First-principles data

We ran r2SCAN+rVV10 with HSE06 band edges on Cmcm ScGe(001) on P63/mmc InSe(0001) (remark: this method failed a lab check: a barrier's change between two metals on one substrate) and found that its electron injection barrier is -0.243 eV and its hole injection barrier is 1.36 eV.
We ran r²SCAN on BaTm2ZnO5 in Pnma (for T = 600 K) and found that its lattice thermal conductivity is 2.5 W m-1 K-1, its kL (no isotope scattering) is 2.5 W m-1 K-1, its κph with boundary scattering for 100 nm grains is 2.1 W m-1 K-1, its lattice heat diffusivity is 0.85 mm²/s, its CV/V is 2.97 MJ/(m³ K) and its anharmonic linewidth/frequency (heat-capacity-weighted, %) is 6.2.
We ran HSE on K6Pd3Br4Cl8 in Amm2 and found that its calculated band-gap energy is 2.54 eV.
When Ra2AcIrO6 in R-3 is calculated with r²SCAN, the magnetic moment per atom is 0.20 μB per atom.
When holes in CuScTe2 in C2/m is calculated with r2SCAN+SOC (remark: The undoped crystal's own electrons and holes change the coefficient by 10 μV/K or more up to 10¹⁸ per cm³ at 300 K, up to 10¹⁹ at 600 K and up to 10²⁰ at 900 K, and the second set's often at heavier doping and lower temperature too. Those values hang on the gap, and on giving electrons and holes the same relaxation time. r2SCAN usually makes a gap too narrow. HSE06 gives these bands a gap of 0.48 eV), the Seebeck coefficient at 600 K and a carrier concentration of 1e+18 cm⁻³ is 60 uV/K, the Seebeck coefficient at 600 K and a carrier concentration of 1e+19 cm⁻³ is 110 uV/K and the Seebeck coefficient at 600 K and a carrier concentration of 1e+20 cm⁻³ is 131 uV/K.
When Y6Mg23Co in Fm-3m is calculated with r²SCAN, the Y–Co nearest-neighbor distance is 2.71 angstrom and the nearest-neighbour Mg–Mg distance is 2.92 angstrom.
We ran PBEsol+DMFT on TaNb2TiCo8 in P3m1 and found that its highest long-lived on-site d-electron moment in the paramagnetic (PM) phase is 0.392 μ_B, its largest equal-time local magnetic moment of any d shell is 1.770 μ_B and its quasiparticle mass enhancement 1/Z is 1.488.
When CrNiPd2 in P4/mmm is calculated with r2SCAN+SOC, the net spin magnetization is 0.15 T.
When ordered W0.75Mo0.25SeS in P3m1 (for T = 300 K) is calculated with r2SCAN+rVV10, the lattice thermal conductivity κL of an individual 100 nm crystallite along the a axis is 32 W m-1 K-1, the b-axis lattice thermal conductivity of a single 100 nm grain is 32 W m-1 K-1 and the lattice contribution to the thermal conductivity along c within one grain of size 100 nm is 0.41 W m-1 K-1.
When the (21-34) surface of ZrNb3O6 in R-3 (terminated by ZrNb3O6 over ZrNb3O6) is calculated with r²SCAN, the work function Φ is 2.92 eV.
When K3LaU2Te6 in C2/m is calculated with r2SCAN+rVV10, the hole mass 12° off the a-axis is 29 m₀ and the m*h,b is 33 m₀.
When B2NP in Pmc2_1 is calculated with PET-MAD-S 1.6+D3(BJ) (machine-learned potential), the softest optical mode frequency at q = 0 (negative if unstable) is 269.3 cm-1.